First-principles data

r²SCAN+rVV10 run on VSc2Te4 (Cm, No. 8), evaluated at temperature T = 600 K finished: κL,a = 1.8 W m-1 K-1, phonon thermal conductivity along b = 2.7 W m-1 K-1, κph ∥ c = 1.7 W m-1 K-1